Simulation summary

cobaltic fluoride (C2/c) was studied in a study of an altermagnet's splitting in HSE06 (with r2SCAN+U's k-mesh correction) (remark: from a coarse k-mesh), where its mean altermagnetic splitting in HSE06 equals 0.056 eV.